Formula & Space group & Functional & Highest phonon energy ħω_max [meV] \\
\hline
BaAg & Pnma & r²SCAN & 12 \\